compound; space group; system; method; remark; result
Bi₂ErO₄Cl; #123; Cr_Er center; r2SCAN with HSE06 band edges; -; "unpaired electrons outside 4f shells (charge +3) 0.00; unpaired electrons outside 4f shells (charge +2) 1; unpaired electrons outside 4f shells (charge +1) 2; unpaired electrons outside 4f shells (charge 0) 3"
Ti₂Sr₅N₆; #15; Tm_Sr center, site 8f at 0.16 0.38 0.72; r2SCAN with HSE06 band edges; further charges may be stable; "unpaired electrons outside 4f shells (charge +1) 0.00; unpaired electrons outside 4f shells (charge 0) 1"
V₂O₁₁Se₂; #15; Dy_V center; r2SCAN with HSE06 band edges; -; "unpaired electrons outside 4f shells (charge +2) 0.00; unpaired electrons outside 4f shells (charge +1) 1; unpaired electrons outside 4f shells (charge 0) 0.00; unpaired electrons outside 4f shells (charge -2) 0.00"
PdGeSeS₂; #12; Gd_Pd center; r2SCAN+rVV10 with HSE06 band edges; -; "unpaired electrons outside 4f shells (charge +1) 0.00; unpaired electrons outside 4f shells (charge 0) 1; unpaired electrons outside 4f shells (charge -1) 0.00"
Ba4Nb2O9; P63/m; Tm on Ba's site, site 4f at 1/3 2/3 0.14; r2SCAN with HSE06 band edges; -; "unpaired electrons outside 4f shells (charge +1) 0.00; unpaired electrons outside 4f shells (charge 0) 1; unpaired electrons outside 4f shells (charge -1) 0.00"
CdCN2; R-3m; Gd on Cd's site; r2SCAN with HSE06 band edges; -; "unpaired electrons outside 4f shells (charge +1) 0.00; unpaired electrons outside 4f shells (charge 0) 1"